rVV10 gives Pb2TeSe4S2 in C2, no. 5 a lowest optical phonon at the zone centre (negative if imaginary) of 38.11 cm⁻¹.